Computed values

compound & symmetry & case & theory & result \\
\hline
trigonal Sr$_{2}$Au$_{3}$Ga$_{6}$ & P31m & neutral Ga monovacancy (3-fold site), 33-atom supercell & r2SCAN & average outward displacement of the defect's nearest neighbors 0.204 angstrom; max. displacement of host atoms 0.422 angstrom \\
monoclinic CeVO$_{4}$Cl & C2/m & - & r2SCAN & phonon free energy at 50 K 60 meV/atom; phonon free energy at 100 K 57 meV/atom; phonon free energy at 200 K 45 meV/atom; phonon free energy at 298 K 24 meV/atom; phonon free energy at 600 K -78 meV/atom; phonon free energy at 1000 K -268 meV/atom \\
monoclinic Cr$_{3}$Pt$_{7}$ & C2/m & - & r2SCAN & computed bandgap 0.00 eV \\
Nb6RhZn & I4/mmm & - & r2SCAN & computed bandgap 0.00 eV \\